When NiAs-type AlAs in P63/mmc is calculated with the RPA on formation and cohesion (on PBEsol's orbitals) (remark: from grey As), the E_f (RPA) is -0.34 eV/atom. Experiment gives AlAs (F-43m) a formation enthalpy of -27.8 kcal/mol (298 K).

When Zn2VN3 in Cmc21 is calculated with the RPA on formation and cohesion (on PBEsol's orbitals), the E_f (RPA) is -0.39 eV/atom and the atomisation energy per atom within the random phase approximation (RPA) is 3.99 eV/atom.

When CaNiH3 in Pm-3m is calculated with the RPA on formation and cohesion (on PBE's orbitals), the E_f (RPA) is -0.39 eV/atom and the atomisation energy per atom within the random phase approximation (RPA) is 2.90 eV/atom.

We ran the RPA on formation and cohesion (on PBEsol's orbitals) on CsPb2Br5 in P4/mbm and found that its E_f (RPA) is -1.31 eV/atom and its atomisation energy per atom within the random phase approximation (RPA) is 2.73 eV/atom.